Calculated properties

Compound; Space group; System; Theory; Surface ionization energy [eV]
BaFe2As2; I4/mmm; (001) surface; r²SCAN; 1.17